IrSi2 in Fm-3m | r2SCAN+rVV10 | magnetic moment 0.00 μB/atom
Y3Mg3RhPdCu in P-6 | r²SCAN | unscreened plasma energy of free electrons 3.29 eV | least unscreened plasma energy over polarisations 2.66 eV | lowest plasmon 12.18 eV | plasmonic quality −ε1/ε2 at 633 nm 0.40 | sunlight absorbed by an opaque piece 35 % | daylight through a 10 nm film 29 %
Ba2Si2Te5 in Pna2_1 | r2SCAN+rVV10 | electrons per atom (filled shells, Ba 5p) 6.0 | band centre from the valence band top (filled shells, Ba 5p) -13.16 eV | electrons per atom (filled shells, Si 3p) 2.6 | electrons per atom (filled shells, Te 5s) 1.8 | band centre from the valence band top (filled shells, Te 5s) -10.54 eV | electrons per atom (filled shells, Te 5p) 4.7
CdSbS2Cl in Pnma | r²SCAN | hole Frohlich coupling 3.59 | hole polaron binding 102 meV | mean longitudinal polar phonon 27 meV